Calculated properties

Compound	Space group	Method	Result
HfZrO₄ (hafnium zirconium oxide)	Pmmn	DFT-PBEsol	unit cell volume 131.3 Å³; number of atoms in the cell 12
intermetallic Mg₃Ir	P6₃/mmc	DFT-r2SCAN	unit cell volume 147.2 Å³; number of formula units Z 2